According to HSE, NaNO2 (Imm2) has a unit-cell volume of 108.1 Å³ and a number of atoms in the cell of 8.